Nb2Co21B6 (Fm-3m, No. 225) / r²SCAN with spin–orbit coupling / mL(Nb) with spins along the a direction -0.006 μ_B
stannite-type Cu2FeGeSe4, (101)-oriented surface, terminated by a half-occupied layer of Ge, with Se beneath, from the bulk band edges / DFT (r2SCAN) / surface EA 4.9 eV